{"formula": "Ba2GaAl4Si3", "sg": "P-4m2", "xc": "r²SCAN", "bulk modulus B [GPa]": 60}
{"formula": "tetragonal Ta2Nb4Mo5W intermetallic", "sg": "#139", "xc": "GGA-PBEsol", "bulk modulus B [GPa]": 241}